Within r²SCAN shifted to the HSE06 gap with spin–orbit coupling, Li6I5Br [C2/m] is found to have an E_onset (direct absorption, α = 1/μm) of 5.21 eV, a theoretical absorption onset relative to the band gap of 0.39 eV, an E_onset (direct absorption, α = 10/μm) of 5.61 eV, an α_dir(589 nm) of 0.00 per μm and an ideal solar conversion efficiency of a 0.5 micron thick PV cell without phonon-assisted absorption of 0.0 %. ZnMnAl4Se8 [P-4] was studied in r²SCAN+rVV10 shifted to the HSE06 gap, where its E_onset (direct absorption, α = 1/μm) equals 3.41 eV, its theoretical absorption onset relative to the band gap equals 0.09 eV, its E_onset (direct absorption, α = 10/μm) equals 4.15 eV, its α_dir(589 nm) equals 0.00 per μm and its ideal solar conversion efficiency of a 0.5 micron thick PV cell without phonon-assisted absorption equals 1.6 %. Within r²SCAN+rVV10 shifted to the HSE06 gap, C13H10CrO5 [P-1] is found to have an E_onset (direct absorption, α = 1/μm) of 3.21 eV, a theoretical absorption onset relative to the band gap of 0.02 eV, an E_onset (direct absorption, α = 10/μm) of 3.42 eV, an α_dir(589 nm) of 0.00 per μm and an ideal solar conversion efficiency of a 0.5 micron thick PV cell without phonon-assisted absorption of 2.6 %. C7H19IN2 [P21] was studied in r²SCAN+rVV10 shifted to the HSE06 gap, where its E_onset (direct absorption, α = 1/μm) equals 5.90 eV, its theoretical absorption onset relative to the band gap equals 0.03 eV, its E_onset (direct absorption, α = 10/μm) equals 5.98 eV, its α_dir(589 nm) equals 0.00 per μm and its ideal solar conversion efficiency of a 0.5 micron thick PV cell without phonon-assisted absorption equals 0.0 %. Within r²SCAN shifted to the HSE06 gap, ZrW2O8 [Pmn21] is found to have an E_onset (direct absorption, α = 1/μm) of 5.20 eV, a theoretical absorption onset relative to the band gap of 0.25 eV, an E_onset (direct absorption, α = 10/μm) of 5.48 eV, an α_dir(589 nm) of 0.00 per μm and an ideal solar conversion efficiency of a 0.5 micron thick PV cell without phonon-assisted absorption of 0.0 %. Within r²SCAN+rVV10 shifted to the HSE06 gap, RbKSiSeS2 [C2/m] is found to have an E_onset (direct absorption, α = 1/μm) of 4.12 eV, a theoretical absorption onset relative to the band gap of 0.60 eV, an E_onset (direct absorption, α = 10/μm) of 4.68 eV, an α_dir(589 nm) of 0.00 per μm and an ideal solar conversion efficiency of a 0.5 micron thick PV cell without phonon-assisted absorption of 0.1 %. KSc(SO4)2 [P-3m1] was studied in r²SCAN shifted to the HSE06 gap, where its E_onset (direct absorption, α = 1/μm) equals 6.27 eV, its theoretical absorption onset relative to the band gap equals 0.15 eV, its E_onset (direct absorption, α = 10/μm) equals 6.58 eV, its α_dir(589 nm) equals 0.00 per μm and its ideal solar conversion efficiency of a 0.5 micron thick PV cell without phonon-assisted absorption equals 0.0 %. Within r²SCAN+rVV10 shifted to the HSE06 gap, BaCaMnS3 [Cmcm] is found to have an E_onset (direct absorption, α = 1/μm) of 3.39 eV, a theoretical absorption onset relative to the band gap of 0.59 eV, an E_onset (direct absorption, α = 10/μm) of 3.66 eV, an α_dir(589 nm) of 0.00 per μm and an ideal solar conversion efficiency of a 0.5 micron thick PV cell without phonon-assisted absorption of 1.8 %.